Rb4NiO3 in P-1 by PBE+U → conventional cell volume (Z = 2) 376.6 Å³
Zn2Cd3SSe4 in Imm2 by HSE → volume of the conventional unit cell 516.8 Å³, number of formula units Z 2, volume per atom 25.84 Å³
Zr2Mo2Si in P-1 by r²SCAN → unit-cell volume (80 atoms) 1429 Å³, volume per atom 17.86 Å³
zinc-blende AlAs in F-43m by GGA-PBEsol → volume of the unit cell 183.4 Å³, number of atoms in the cell 8
Na2ZnSiO4 in Pc by r²SCAN → unit cell volume 199.5 Å³, number of atoms in the cell 16
rock-salt SrS by GGA-PBEsol → unit cell volume (Z = 4) 213.5 Å³
monoclinic LuScHf2Ge8 in Cm by optB88-vdW → volume of the conventional unit cell 461.4 Å³, number of formula units Z 2, volume per atom 19.22 Å³
rutile MgF2 by PBEsol+D3 → cell volume (Z = 2) 65.11 Å³, volume per atom 10.85 Å³